DFT results

DFT-r2SCAN predicts that La3AtO7 (#63) has an E_form of -2.7 eV/atom.

r²SCAN with HSE06 band edges predicts that a Ga-on-Ca antisite defect (Ga(Ca)) in CaGa2Se4 (calcium gallium selenide) (#70) (8a site at x = 0.12, y = 0.12, z = 0.12, growth conditions giving the lowest defect formation energy) has a formation energy with the Fermi level at midgap of 1.11 eV.

r²SCAN+rVV10 gives Cs3P2 (cesium phosphide) (#15) a calculated VBM–CBM gap of 0.0 eV.

DFT-r2SCAN gives intermetallic MgRh5Al6 (#71) an E_form of -0.9 eV/atom.

HSE06+SOC predicts that p-type carriers in hexagonal CaAl2O4 has a max. power factor/τ (T = 300 K) of 5.5 ×10¹⁰ W/(m K² s).

r²SCAN+rVV10 predicts that Na4La3CeSe8 (sodium lanthanum cerium selenide) (#166) has a Se 4p orbital occupancy per atom of 4.8 and a DOS-weighted average of E − E_VBM over occupied Se 4p states of -2.66 eV.

DFT-r2SCAN predicts that Ir4B3 (iridium boride) (#71) has an E_form of 0.0 eV/atom.

DFT-r2SCAN predicts that IrAu2Zn8 (Immm) has a mean Bader effective charge Q_B of Ir of -1.14 e, a mean Bader effective charge Q_B of Au of -0.95 e and a mean Bader effective charge Q_B of Zn of 0.38 e.